Simulation summary

Within r2SCAN, ScIr3B [Pm-3m] is found to have a volumetric mass density of 15.05 g/cm³, a signed distance to the hull of all other phases (positive above) of 92 meV/atom, an E_coh of 7.02 eV per atom and a DOS at the Fermi level of 0.42 per eV per atom.
Bi2GaO4F [C2/m] was studied in r2SCAN, where its volumetric mass density equals 9.040 g/cm³, its average nearest-neighbour interatomic distance equals 2.141 Å, its a-axis length equals 10.11 Å, its b-axis length equals 3.322 Å, its c lattice constant equals 6.924 Å and its conventional unit cell angle β equals 115.6 degrees.
K3Sr2P [P-3m1] was studied in r2SCAN, where its volumetric mass density equals 1.58 g/cm³, its signed distance to the hull of all other phases (positive above) equals 29 meV/atom, its E_coh equals 2.09 eV per atom and its DOS at the Fermi level equals 0.51 per eV per atom.
C15 PuCo2 was studied in r2SCAN, where its volumetric mass density equals 13.20 g/cm³, its signed distance to the hull of all other phases (positive above) equals 19 meV/atom and its E_coh equals 4.27 eV per atom. Measurements on it find a density of 13.35 g/cm³ (Cu2Mg type, X-ray).
Within r2SCAN+rVV10, amorphous Ge0.36S0.64 (remark: a learned potential made the glass) is found to have a specific mass of 2.88 g/cm³.
Within r2SCAN, amorphous Co73Hf13Mo8B6 (remark: a learned potential made the glass) is found to have a specific mass of 10.1 g/cm³.
NdInVN3 [P4/mmm] was studied in r2SCAN, where its volumetric mass density equals 6.85 g/cm³, its signed distance to the hull of all other phases (positive above) equals 158 meV/atom and its DOS at the Fermi level equals 0.30 per eV per atom.
BaSc3GeN2 [I4/mmm] was studied in r2SCAN, where its volumetric mass density equals 4.65 g/cm³, its E_coh equals 5.40 eV per atom and its DOS at the Fermi level equals 0.159 per eV per atom.
Within r2SCAN, V-phase Sc2AlSi2 is found to have a volumetric mass density of 3.32 g/cm³, a signed distance to the hull of all other phases (positive above) of -25 meV/atom, an E_coh of 4.94 eV per atom and a DOS at the Fermi level of 0.31 per eV per atom.
LaInSe2 [Amm2] was studied in r2SCAN+rVV10, where its volumetric mass density equals 6.53 g/cm³, its signed distance to the hull of all other phases (positive above) equals 22 meV/atom and its E_coh equals 4.68 eV per atom.
Within r2SCANh, HoGa31O48 [P1] is found to have a volumetric mass density of 6.83 g/cm³ and a signed distance to the hull of all other phases (positive above) of 95 meV/atom.
Mn3TiN3 [P4/mmm] was studied in r2SCAN, where its volumetric mass density equals 5.90 g/cm³, its signed distance to the hull of all other phases (positive above) equals 31 meV/atom, its E_coh equals 5.05 eV per atom and its DOS at the Fermi level equals 0.35 per eV per atom.